We ran r²SCAN+U on GeNaO$_5$U (No. 15) and found that its volume is 15 Å³/atom.